First-principles data

Calculations on Ca replacing Cs in CsOH·2H2O [Pca21, no. 29] (site 4a at 0.15 0.4 0.39, in the growth that favours it most) with r2SCAN with HSE06 band edges (remark: further charges may be stable) yield a formation energy (charge +1, Fermi level at VBM) of -1.79 eV, a formation energy (charge 0, Fermi level at VBM) of 3.13 eV and a formation energy (charge -1, Fermi level at VBM) of 10.14 eV.
Calculations on a Be vacancy in CdBeS2 [I-42d, no. 122] (in the growth that favours it most) with r2SCAN with HSE06 band edges yield a formation energy (charge +4, Fermi level at VBM) of 0.93 eV, a formation energy (charge +3, Fermi level at VBM) of 0.94 eV, a formation energy (charge +2, Fermi level at VBM) of 0.79 eV, a formation energy (charge +1, Fermi level at VBM) of 1.64 eV, a formation energy (charge 0, Fermi level at VBM) of 2.24 eV and a formation energy (charge -1, Fermi level at VBM) of 3.37 eV.
Calculations on Ni replacing Bi in AgBiSCl2 [Cmcm, no. 63] (in the growth that favours it most) with r2SCAN with HSE06 band edges yield a formation energy (charge 0, Fermi level at VBM) of 1.85 eV, a formation energy (charge -1, Fermi level at VBM) of 2.11 eV, a formation energy (charge -2, Fermi level at VBM) of 3.44 eV and a formation energy (charge -3, Fermi level at VBM) of 5.69 eV.
Calculations on La on Ca's site in scheelite-type CaMoO4 [I41/a] (in the growth that favours it most) with r2SCAN with HSE06 band edges (remark: further charges may be stable) yield a formation energy (charge +1, Fermi level at VBM) of -3.75 eV and a formation energy (charge 0, Fermi level at VBM) of 0.03 eV.
With r2SCAN+rVV10 with HSE06 band edges, we obtain for Cl replacing Se in AgAuTeSe3 [P21/m, no. 11] (site 2e at 0.4 0.25 0.35, in the growth that favours it most) (remark: further charges may be stable) a formation energy (charge +1, Fermi level at VBM) of 1.06 eV and a formation energy (charge 0, Fermi level at VBM) of 1.26 eV.
With r2SCAN with HSE06 band edges, we obtain for Au on the Y site in Y3Au3Sb4 [I-43d, no. 220] (in the growth that favours it most) (remark: further charges may be stable) a formation energy (charge 0, Fermi level at VBM) of 1.91 eV, a formation energy (charge -1, Fermi level at VBM) of 2.04 eV and a formation energy (charge -2, Fermi level at VBM) of 2.19 eV.
With r2SCAN with HSE06 band edges, we obtain for a Te vacancy in CaTe3O8 [C2/c, no. 15] (site 8f at 0.22 0.09 0.86, in the growth that favours it most) (remark: further charges may be stable) a formation energy (charge -3, Fermi level at VBM) of 10.40 eV and a formation energy (charge -4, Fermi level at VBM) of 12.22 eV.
With r2SCAN with HSE06 band edges, we obtain for Si on the Mg site in MgSiAsP [I212121, no. 24] (in the growth that favours it most) a formation energy (charge +2, Fermi level at VBM) of -0.59 eV, a formation energy (charge +1, Fermi level at VBM) of 0.52 eV, a formation energy (charge 0, Fermi level at VBM) of 1.96 eV and a formation energy (charge -1, Fermi level at VBM) of 4.26 eV.
Calculations on a Sn interstitial in SrSn(PO4)2 [C2/c, no. 15] (in the growth that favours it most) with r2SCAN with HSE06 band edges (remark: further charges may be stable) yield a formation energy (charge +4, Fermi level at VBM) of -5.74 eV, a formation energy (charge +3, Fermi level at VBM) of -4.82 eV, a formation energy (charge +2, Fermi level at VBM) of -4.02 eV, a formation energy (charge +1, Fermi level at VBM) of 0.03 eV and a formation energy (charge 0, Fermi level at VBM) of 3.36 eV.
With r2SCAN with HSE06 band edges, we obtain for a Si vacancy in InSiP3 [Pnma, no. 62] (in the growth that favours it most) (remark: further charges may be stable) a formation energy (charge 0, Fermi level at VBM) of 1.33 eV and a formation energy (charge -2, Fermi level at VBM) of 2.79 eV.
With r2SCAN with HSE06 band edges, we obtain for the H interstitial in ordered Ga0.5Al1.5O3 [R-3, no. 148] (in the growth that favours it most) a formation energy (charge +1, Fermi level at VBM) of -1.75 eV, a formation energy (charge 0, Fermi level at VBM) of 4.15 eV and a formation energy (charge -1, Fermi level at VBM) of 8.29 eV.
Calculations on Ga vacancy in chalcopyrite GaAlAs2 [I-42d] (in the growth that favours it most) with r2SCAN with HSE06 band edges yield a formation energy (charge -1, Fermi level at VBM) of 3.71 eV, a formation energy (charge -2, Fermi level at VBM) of 4.49 eV and a formation energy (charge -3, Fermi level at VBM) of 5.71 eV.
Calculations on a Cl interstitial in ordered MgBr0.5Cl1.5 [R-3m, no. 166] (in the growth that favours it most) with r2SCAN+rVV10 with HSE06 band edges yield a formation energy (charge 0, Fermi level at VBM) of 3.86 eV and a formation energy (charge -1, Fermi level at VBM) of 6.37 eV.
Calculations on a Cu vacancy in chalcopyrite copper aluminium diselenide (in the growth that favours it most) with r2SCAN with HSE06 band edges yield a formation energy (charge 0, Fermi level at VBM) of 0.52 eV and a formation energy (charge -1, Fermi level at VBM) of 0.63 eV.
Calculations on Br replacing Te in IrSbTe [P213, no. 198] (in the growth that favours it most) with r2SCAN with HSE06 band edges (remark: further charges may be stable) yield a formation energy (charge +1, Fermi level at VBM) of 0.61 eV and a formation energy (charge 0, Fermi level at VBM) of 1.84 eV.
With r2SCAN with HSE06 band edges, we obtain for Li replacing Mg in MgHgSi2P4 [I-4, no. 82] (in the growth that favours it most) a formation energy (charge +1, Fermi level at VBM) of 1.49 eV, a formation energy (charge 0, Fermi level at VBM) of 1.32 eV and a formation energy (charge -1, Fermi level at VBM) of 1.46 eV.
Calculations on a Ca vacancy in CaSc2O4 (calcium scandate) [Cmcm, no. 63] (in the growth that favours it most) with r2SCAN with HSE06 band edges yield a formation energy (charge +4, Fermi level at VBM) of 2.56 eV, a formation energy (charge +1, Fermi level at VBM) of 2.79 eV, a formation energy (charge 0, Fermi level at VBM) of 3.65 eV, a formation energy (charge -1, Fermi level at VBM) of 4.54 eV and a formation energy (charge -2, Fermi level at VBM) of 5.92 eV.
Calculations on Tb replacing K in K2HfH6 [P-62m, no. 189] (in equilibrium with the phases into which the crystal would decompose) with r2SCAN with HSE06 band edges yield a formation energy (charge +2, Fermi level at VBM) of -4.64 eV, a formation energy (charge +1, Fermi level at VBM) of -1.18 eV, a formation energy (charge 0, Fermi level at VBM) of 2.83 eV, a formation energy (charge -1, Fermi level at VBM) of 7.39 eV and a formation energy (charge -2, Fermi level at VBM) of 12.97 eV.
Calculations on an O vacancy in K4Er3ScO8 [R-3m, no. 166] (site 18h at 0.16 0.84 0.56, in the growth that favours it most) with r2SCAN with HSE06 band edges (remark: further charges may be stable) yield a formation energy (charge +2, Fermi level at VBM) of -4.52 eV, a formation energy (charge +1, Fermi level at VBM) of -1.82 eV and a formation energy (charge 0, Fermi level at VBM) of 2.39 eV.
With r2SCAN with HSE06 band edges, we obtain for the H interstitial in Lu6WO12 [R-3, no. 148] (in the growth that favours it most) a formation energy (charge +1, Fermi level at VBM) of -1.66 eV, a formation energy (charge 0, Fermi level at VBM) of 1.63 eV and a formation energy (charge -1, Fermi level at VBM) of 5.25 eV.
With r2SCAN with HSE06 band edges, we obtain for Zn vacancy in wurtzite ZnSe [P63mc] (in the growth that favours it most) (remark: further charges may be stable) a formation energy (charge +2, Fermi level at VBM) of 1.82 eV, a formation energy (charge 0, Fermi level at VBM) of 2.26 eV, a formation energy (charge -1, Fermi level at VBM) of 2.49 eV and a formation energy (charge -2, Fermi level at VBM) of 3.38 eV.
Calculations on Li replacing Sr in SrMg3TiN4 [I41/a, no. 88] (in the growth that favours it most) with r2SCAN with HSE06 band edges (remark: further charges may be stable) yield a formation energy (charge 0, Fermi level at VBM) of 2.63 eV and a formation energy (charge -1, Fermi level at VBM) of 3.09 eV.
Calculations on F replacing Se in AgAl3As2Se2 [P-4m2, no. 115] (in the growth that favours it most) with r2SCAN with HSE06 band edges yield a formation energy (charge +1, Fermi level at VBM) of 1.10 eV and a formation energy (charge -1, Fermi level at VBM) of 2.92 eV.
With r2SCAN with HSE06 band edges, we obtain for interstitial Li in Li2Pt(IO3)6 [P3] (in equilibrium with the phases into which the crystal would decompose) (remark: further charges may be stable) a formation energy (charge +1, Fermi level at VBM) of -1.16 eV, a formation energy (charge 0, Fermi level at VBM) of 1.19 eV and a formation energy (charge -1, Fermi level at VBM) of 5.01 eV.
Calculations on Sr on the In site in Sr2InTaO6 [C2/m, no. 12] (in the growth that favours it most) with r2SCAN with HSE06 band edges yield a formation energy (charge +1, Fermi level at VBM) of 1.77 eV, a formation energy (charge 0, Fermi level at VBM) of 2.04 eV and a formation energy (charge -1, Fermi level at VBM) of 3.14 eV.
With r2SCAN with HSE06 band edges, we obtain for Eu on La's site in RbLaW2O8 [C2/m] (in the growth that favours it most) a formation energy (charge +2, Fermi level at VBM) of 0.32 eV, a formation energy (charge 0, Fermi level at VBM) of 0.12 eV and a formation energy (charge -1, Fermi level at VBM) of 3.31 eV.
With r2SCAN with HSE06 band edges, we obtain for N replacing O in andalusite (Al2SiO5) (site 4g at 0.42 0.64 0, in the growth that favours it most) (remark: further charges may be stable) a formation energy (charge +3, Fermi level at VBM) of 1.03 eV, a formation energy (charge +1, Fermi level at VBM) of 1.50 eV, a formation energy (charge 0, Fermi level at VBM) of 2.46 eV and a formation energy (charge -1, Fermi level at VBM) of 5.27 eV.
Calculations on N replacing O in Fr3Lu(PO4)2 [P-3m1, no. 164] (site 6i at 0.19 0.81 0.64, in the growth that favours it most) with r2SCAN with HSE06 band edges yield a formation energy (charge 0, Fermi level at VBM) of 2.12 eV and a formation energy (charge -1, Fermi level at VBM) of 4.89 eV.
With r2SCAN with HSE06 band edges, we obtain for Li replacing Sr in SrNb2O6 (strontium metaniobate) [P21/c, no. 14] (in the growth that favours it most) a formation energy (charge +3, Fermi level at VBM) of -1.11 eV and a formation energy (charge -1, Fermi level at VBM) of 3.46 eV.
With r2SCAN with HSE06 band edges, we obtain for Na on the Cd site in Suzuki phase Na6CdCl8 (in the growth that favours it most) (remark: further charges may be stable) a formation energy (charge 0, Fermi level at VBM) of 1.48 eV and a formation energy (charge -1, Fermi level at VBM) of 3.28 eV.
Calculations on Ga vacancy in Ga27As26N [P1] (site 1a at 0.52 0.04 0.84, in the growth that favours it most) with r2SCAN with HSE06 band edges yield a formation energy (charge +1, Fermi level at VBM) of 2.99 eV, a formation energy (charge 0, Fermi level at VBM) of 3.81 eV, a formation energy (charge -1, Fermi level at VBM) of 4.11 eV, a formation energy (charge -2, Fermi level at VBM) of 4.41 eV and a formation energy (charge -3, Fermi level at VBM) of 4.90 eV.
With r2SCAN+rVV10 with HSE06 band edges, we obtain for In on the Cd site in AgCdInSe3 [Cm, no. 8] (in the growth that favours it most) a formation energy (charge +1, Fermi level at VBM) of -0.38 eV and a formation energy (charge 0, Fermi level at VBM) of 0.35 eV.